Computed values

Calculations on CuNb$_{6}$Ge [Pm-3, cubic] with PBEsol with the coupling to phonons yield a Sommerfeld coefficient of 90.80 mJ/(mol K²).